compound & space group & method & result \\
\hline
BeHgSe2 & P-4m2 & r2SCAN meta-GGA & maximum e_33 over all directions 0.32 C/m2; maximum longitudinal piezoelectric strain coefficient 5.0 pC/N; magnitude of the hydrostatic piezoelectric coefficient d_h 0.0 pC/N; longitudinal g_max 32.5 mV m/N; max. thickness-mode k² 0.6 %; largest thin-film piezoelectric coefficient e_31,f 0.41 C/m2 \\
Ca3Fe2O8Ti & P21 & r²SCAN+U and HSE06 & maximum e_33 over all directions 0.35 C/m2; maximum longitudinal piezoelectric strain coefficient 2.9 pC/N; maximum shear piezoelectric charge constant 4.1 pC/N; magnitude of the hydrostatic piezoelectric coefficient d_h 0.7 pC/N; longitudinal g_max 11.1 mV m/N; max. thickness-mode k² 0.2 % \\
Ga2SbP & I-42d & r2SCAN meta-GGA & maximum e_33 over all directions 0.26 C/m2; maximum longitudinal piezoelectric strain coefficient 2.3 pC/N; maximum shear piezoelectric charge constant 4.2 pC/N; magnitude of the hydrostatic piezoelectric coefficient d_h 0.0 pC/N; longitudinal g_max 18.7 mV m/N; max. thickness-mode k² 0.4 % \\
ordered CuIn0.5Ga0.5TeSe & C2 & r²SCAN+rVV10 and r²SCAN & maximum e_33 over all directions 0.02 C/m2; maximum longitudinal piezoelectric strain coefficient 0.6 pC/N; maximum shear piezoelectric charge constant 1.2 pC/N; magnitude of the hydrostatic piezoelectric coefficient d_h 0.1 pC/N; longitudinal g_max 4.8 mV m/N; max. thickness-mode k² 0.0 % \\
NiP2Se6 & C2 & r²SCAN+rVV10 and r²SCAN & maximum e_33 over all directions 0.11 C/m2; maximum longitudinal piezoelectric strain coefficient 2.9 pC/N; magnitude of the hydrostatic piezoelectric coefficient d_h 0.8 pC/N; longitudinal g_max 17.2 mV m/N; max. thickness-mode k² 0.1 %; largest squared electromechanical coupling factor for thickness-shear vibration 0.3 % \\
Ag3PtF7 & Cm & r2SCAN meta-GGA & maximum e_33 over all directions 0.46 C/m2; magnitude of the hydrostatic piezoelectric coefficient d_h 5.5 pC/N; longitudinal g_max 324 mV m/N; max. thickness-mode k² 4.9 %; largest thin-film piezoelectric coefficient e_31,f 0.99 C/m2; maximum thin-film energy harvesting figure of merit 11.8 GPa \\
SeTeW & P-6m2 & r²SCAN+rVV10 and r²SCAN & maximum e_33 over all directions 0.05 C/m2; maximum longitudinal piezoelectric strain coefficient 0.3 pC/N; maximum shear piezoelectric charge constant 0.7 pC/N; magnitude of the hydrostatic piezoelectric coefficient d_h 0.0 pC/N; longitudinal g_max 2.3 mV m/N; max. thickness-mode k² 0.0 % \\
Mg2O6SnTi & R3 & r2SCAN meta-GGA & maximum e_33 over all directions 1.17 C/m2; maximum longitudinal piezoelectric strain coefficient 5.7 pC/N; maximum shear piezoelectric charge constant 11.4 pC/N; magnitude of the hydrostatic piezoelectric coefficient d_h 1.4 pC/N; longitudinal g_max 36.3 mV m/N; max. thickness-mode k² 2.8 % \\
CSi & P3m1 & r2SCAN meta-GGA & maximum e_33 over all directions 0.06 C/m2; maximum longitudinal piezoelectric strain coefficient 0.1 pC/N; maximum shear piezoelectric charge constant 0.2 pC/N; magnitude of the hydrostatic piezoelectric coefficient d_h 0.0 pC/N; longitudinal g_max 1.2 mV m/N; max. thickness-mode k² 0.0 % \\